{"compound": "V2MnPd9", "space_group": "P4/mmm", "method": "r2SCAN", "Vzz at the V nucleus [×10²¹ V/m²]": -1.73, "EFG asymmetry parameter η at the V site": 0.00, "magnitude of the V quadrupole coupling constant [MHz]": 2.17, "highest nuclear quadrupole resonance frequency of vanadium [MHz]": 0.465, "Vzz at the Mn nucleus [×10²¹ V/m²]": 0.61, "EFG asymmetry parameter η at the Mn site": 0.00}